We ran r²SCAN+rVV10 on SnGaBr3 (space group R3c, rhombohedral) and found that its density-of-states mass of conduction electrons is 3.8 m_0, its CB effective density of states at 300 K is 1.8e+20 cm^-3, its energy difference between the first and second conduction bands is 0.00 eV, its effective mass of holes is 1.3 m_0, its m*_DOS,h is 1.5 m_0 and its hole effective density of states (Nv) at 300 K is 4.7e+19 cm^-3. When Cd(C2H6OS)2(SCN)2 (space group P-1, triclinic) is calculated with r²SCAN+rVV10, the density-of-states mass of conduction electrons is 5.5 m_0, the CB effective density of states at 300 K is 3.2e+20 cm^-3, the energy difference between the first and second conduction bands is 0.17 eV, the effective mass of holes is 4.4 m_0, the m*_DOS,h is 5.9 m_0 and the hole effective density of states (Nv) at 300 K is 3.6e+20 cm^-3. We ran r²SCAN+rVV10 on Tl5AcSe4 (space group C2/m) and found that its density-of-states mass of conduction electrons is 1.0 m_0, its CB effective density of states at 300 K is 2.6e+19 cm^-3, its energy difference between the first and second conduction bands is 0.93 eV, its effective mass of holes is 0.41 m_0, its m*_DOS,h is 0.68 m_0 and its hole effective density of states (Nv) at 300 K is 1.4e+19 cm^-3. When ThCrSe3 (space group Pnma, orthorhombic) is calculated with r²SCAN, the density-of-states mass of conduction electrons is 2.2 m_0, the CB effective density of states at 300 K is 8.4e+19 cm^-3, the gap to the next-higher conduction band in the same spin channel is 0.00 eV, the energy separation to the opposite-spin conduction band minimum is 0.55 eV, the effective mass of holes is 2.6 m_0 and the m*_DOS,h is 3.0 m_0. When holmium orthoferrite (HoFeO3) is calculated with r²SCAN+U, the density-of-states mass of conduction electrons is 3.3 m_0, the CB effective density of states at 300 K is 1.5e+20 cm^-3, the gap to the next-higher conduction band in the same spin channel is 0.01 eV, the effective mass of holes is 3.0 m_0, the m*_DOS,h is 3.9 m_0 and the hole effective density of states (Nv) at 300 K is 1.9e+20 cm^-3. When AlBiBr6 (space group P-1, triclinic) is calculated with r²SCAN+rVV10, the density-of-states mass of conduction electrons is 1.1 m_0, the CB effective density of states at 300 K is 3.1e+19 cm^-3, the energy difference between the first and second conduction bands is 0.29 eV, the effective mass of holes is 5.2 m_0, the m*_DOS,h is 7.5 m_0 and the hole effective density of states (Nv) at 300 K is 5.2e+20 cm^-3. We ran r²SCAN on CrCuGeS4 (space group Imma, orthorhombic) and found that its density-of-states mass of conduction electrons is 0.69 m_0, its CB effective density of states at 300 K is 1.4e+19 cm^-3, its gap to the next-higher conduction band in the same spin channel is 0.18 eV, its effective mass of holes is 0.94 m_0, its m*_DOS,h is 1.2 m_0 and its hole effective density of states (Nv) at 300 K is 3.5e+19 cm^-3. We ran r²SCAN+rVV10 on K2CdGeBr6 (space group R3) and found that its density-of-states mass of conduction electrons is 0.77 m_0, its CB effective density of states at 300 K is 1.7e+19 cm^-3, its energy difference between the first and second conduction bands is 2.00 eV, its effective mass of holes is 0.83 m_0, its m*_DOS,h is 2.3 m_0 and its hole effective density of states (Nv) at 300 K is 9e+19 cm^-3. When TlK3Rb2Br6 (space group C2/m, monoclinic) is calculated with r²SCAN+rVV10, the density-of-states mass of conduction electrons is 1.1 m_0, the CB effective density of states at 300 K is 3e+19 cm^-3, the energy difference between the first and second conduction bands is 0.34 eV, the effective mass of holes is 3.4 m_0, the m*_DOS,h is 3.7 m_0 and the hole effective density of states (Nv) at 300 K is 1.8e+20 cm^-3. We ran r²SCAN on ordered Mg0.75Cd0.25O (space group Pmmm, orthorhombic) and found that its density-of-states mass of conduction electrons is 0.32 m_0, its CB effective density of states at 300 K is 4.5e+18 cm^-3, its energy difference between the first and second conduction bands is 4.39 eV, its effective mass of holes is 1.3 m_0, its m*_DOS,h is 2.6 m_0 and its hole effective density of states (Nv) at 300 K is 1e+20 cm^-3. When CmTeCl (space group P4/nmm, tetragonal) is calculated with r²SCAN+rVV10, the density-of-states mass of conduction electrons is 0.24 m_0, the CB effective density of states at 300 K is 2.9e+18 cm^-3, the gap to the next-higher conduction band in the same spin channel is 1.24 eV, the energy separation to the opposite-spin conduction band minimum is 0.41 eV, the effective mass of holes is 0.37 m_0 and the m*_DOS,h is 0.73 m_0. When K2NpTa3O12 (space group R-3m) is calculated with r²SCAN, the density-of-states mass of conduction electrons is 39 m_0, the CB effective density of states at 300 K is 6.1e+21 cm^-3, the energy difference between the first and second conduction bands is 0.55 eV, the effective mass of holes is 2.8 m_0, the m*_DOS,h is 5.2 m_0 and the hole effective density of states (Nv) at 300 K is 3e+20 cm^-3. When FeMnRbCl5 (space group C2/c, monoclinic) is calculated with r²SCAN+U+rVV10, the density-of-states mass of conduction electrons is 19 m_0, the CB effective density of states at 300 K is 2.1e+21 cm^-3, the gap to the next-higher conduction band in the same spin channel is 0.00 eV, the effective mass of holes is 6.1 m_0, the m*_DOS,h is 4.3 m_0 and the hole effective density of states (Nv) at 300 K is 2.2e+20 cm^-3. We ran r²SCAN+rVV10 on C12H10MnN2O6 (space group C2/c, monoclinic) and found that its density-of-states mass of conduction electrons is 12 m_0, its CB effective density of states at 300 K is 1.1e+21 cm^-3, its gap to the next-higher conduction band in the same spin channel is 0.03 eV, its m*_DOS,h is 21 m_0, its hole effective density of states (Nv) at 300 K is 2.3e+21 cm^-3 and its splitting between the top valence band and the next same-spin band is 0.00 eV. We ran r²SCAN+rVV10 on C11H21N3 (space group Cc) and found that its density-of-states mass of conduction electrons is 1.4 m_0, its CB effective density of states at 300 K is 4e+19 cm^-3, its energy difference between the first and second conduction bands is 0.30 eV, its effective mass of holes is 20 m_0, its m*_DOS,h is 11 m_0 and its hole effective density of states (Nv) at 300 K is 9.2e+20 cm^-3. We ran r²SCAN+rVV10 on AgYCaTeSe2 (space group Cmcm, orthorhombic) and found that its density-of-states mass of conduction electrons is 1.3 m_0, its CB effective density of states at 300 K is 3.8e+19 cm^-3, its energy difference between the first and second conduction bands is 0.08 eV, its effective mass of holes is 0.55 m_0, its m*_DOS,h is 1.2 m_0 and its hole effective density of states (Nv) at 300 K is 3.1e+19 cm^-3. When LiBi3O4At2 (space group Amm2) is calculated with r²SCAN, the density-of-states mass of conduction electrons is 0.46 m_0, the CB effective density of states at 300 K is 7.8e+18 cm^-3, the energy difference between the first and second conduction bands is 0.25 eV, the effective mass of holes is 0.68 m_0, the m*_DOS,h is 1.9 m_0 and the hole effective density of states (Nv) at 300 K is 6.6e+19 cm^-3. When KAsP2O8 (space group P-3, trigonal) is calculated with r²SCAN, the density-of-states mass of conduction electrons is 1.2 m_0, the CB effective density of states at 300 K is 3.5e+19 cm^-3, the energy difference between the first and second conduction bands is 3.27 eV, the effective mass of holes is 3.3 m_0, the m*_DOS,h is 5.2 m_0 and the hole effective density of states (Nv) at 300 K is 3e+20 cm^-3. We ran r²SCAN on Tl2NaAsF6 (space group Fm-3m, cubic) and found that its density-of-states mass of conduction electrons is 6.5 m_0, its CB effective density of states at 300 K is 4.2e+20 cm^-3, its energy difference between the first and second conduction bands is 0.39 eV, its effective mass of holes is 9.9 m_0, its m*_DOS,h is 22 m_0 and its hole effective density of states (Nv) at 300 K is 2.7e+21 cm^-3. When KUB2O6 (space group R-3, rhombohedral) is calculated with r²SCAN+U, the density-of-states mass of conduction electrons is 1.2 m_0, the CB effective density of states at 300 K is 3.3e+19 cm^-3, the gap to the next-higher conduction band in the same spin channel is 0.39 eV, the energy separation to the opposite-spin conduction band minimum is 0.48 eV, the m*_DOS,h is 39 m_0 and the hole effective density of states (Nv) at 300 K is 6.2e+21 cm^-3. When Ag2GaCrO4 (space group P-3m1) is calculated with r²SCAN+U, the density-of-states mass of conduction electrons is 0.55 m_0, the CB effective density of states at 300 K is 1e+19 cm^-3, the gap to the next-higher conduction band in the same spin channel is 0.75 eV, the effective mass of holes is 2.2 m_0, the m*_DOS,h is 5.1 m_0 and the hole effective density of states (Nv) at 300 K is 2.9e+20 cm^-3. We ran r²SCAN+rVV10 on CdCaCs2I6 (space group P-3m1, trigonal) and found that its density-of-states mass of conduction electrons is 0.90 m_0, its CB effective density of states at 300 K is 2.1e+19 cm^-3, its energy difference between the first and second conduction bands is 1.48 eV, its effective mass of holes is 1.4 m_0, its m*_DOS,h is 1.6 m_0 and its hole effective density of states (Nv) at 300 K is 5.1e+19 cm^-3. We ran r²SCAN on yttrium dioxycarbonate (space group C2/c, monoclinic) and found that its density-of-states mass of conduction electrons is 1.9 m_0, its CB effective density of states at 300 K is 6.6e+19 cm^-3, its energy difference between the first and second conduction bands is 0.00 eV, its effective mass of holes is 4.3 m_0, its m*_DOS,h is 5.2 m_0 and its hole effective density of states (Nv) at 300 K is 3e+20 cm^-3. When MnMgCs2Br6 (space group R-3m, rhombohedral) is calculated with r²SCAN+U+rVV10, the density-of-states mass of conduction electrons is 0.56 m_0, the CB effective density of states at 300 K is 1e+19 cm^-3, the gap to the next-higher conduction band in the same spin channel is 0.23 eV, the effective mass of holes is 2.6 m_0, the m*_DOS,h is 3.9 m_0 and the hole effective density of states (Nv) at 300 K is 1.9e+20 cm^-3. When C22H16Cl2N6O4 (space group P-1) is calculated with r²SCAN+rVV10, the density-of-states mass of conduction electrons is 11 m_0, the CB effective density of states at 300 K is 9e+20 cm^-3, the energy difference between the first and second conduction bands is 1.31 eV, the effective mass of holes is 20 m_0, the m*_DOS,h is 11 m_0 and the hole effective density of states (Nv) at 300 K is 9.7e+20 cm^-3. When Fr2HfS3 (space group Cmcm) is calculated with r²SCAN+rVV10, the density-of-states mass of conduction electrons is 2.2 m_0, the CB effective density of states at 300 K is 8.4e+19 cm^-3, the energy difference between the first and second conduction bands is 0.77 eV, the effective mass of holes is 0.77 m_0, the m*_DOS,h is 2.4 m_0 and the hole effective density of states (Nv) at 300 K is 9.3e+19 cm^-3. We ran r²SCAN+U on Co2Fe3P6TeO24 (space group P1) and found that its density-of-states mass of conduction electrons is 1.2 m_0, its CB effective density of states at 300 K is 3.4e+19 cm^-3, its gap to the next-higher conduction band in the same spin channel is 1.49 eV, its energy separation to the opposite-spin conduction band minimum is 1.59 eV, its effective mass of holes is 7.9 m_0 and its m*_DOS,h is 5.4 m_0. We ran r²SCAN on ReCuF6 (space group P-1, triclinic) and found that its density-of-states mass of conduction electrons is 7.3 m_0, its CB effective density of states at 300 K is 4.9e+20 cm^-3, its gap to the next-higher conduction band in the same spin channel is 1.68 eV, its effective mass of holes is 9.9 m_0, its m*_DOS,h is 13 m_0 and its hole effective density of states (Nv) at 300 K is 1.1e+21 cm^-3. We ran r²SCAN on lead(II) perrhenate (space group P31m, trigonal) and found that its density-of-states mass of conduction electrons is 9.9 m_0, its CB effective density of states at 300 K is 7.9e+20 cm^-3, its energy difference between the first and second conduction bands is 0.00 eV, its effective mass of holes is 3.8 m_0, its m*_DOS,h is 5.8 m_0 and its hole effective density of states (Nv) at 300 K is 3.5e+20 cm^-3. We ran r²SCAN+rVV10 on CsRb2HTe (space group P4/mmm) and found that its density-of-states mass of conduction electrons is 0.69 m_0, its CB effective density of states at 300 K is 1.4e+19 cm^-3, its energy difference between the first and second conduction bands is 0.00 eV, its effective mass of holes is 1.2 m_0, its m*_DOS,h is 2.1 m_0 and its hole effective density of states (Nv) at 300 K is 7.4e+19 cm^-3. We ran r²SCAN on tetragonal lithamide and found that its density-of-states mass of conduction electrons is 0.56 m_0, its CB effective density of states at 300 K is 1.1e+19 cm^-3, its energy difference between the first and second conduction bands is 1.67 eV, its effective mass of holes is 6.9 m_0, its m*_DOS,h is 11 m_0 and its hole effective density of states (Nv) at 300 K is 9.2e+20 cm^-3. We ran r²SCAN+rVV10 on TlPbAsF6 (space group P3) and found that its density-of-states mass of conduction electrons is 5.1 m_0, its CB effective density of states at 300 K is 2.8e+20 cm^-3, its energy difference between the first and second conduction bands is 1.50 eV, its effective mass of holes is 4.8 m_0, its m*_DOS,h is 5.7 m_0 and its hole effective density of states (Nv) at 300 K is 3.4e+20 cm^-3.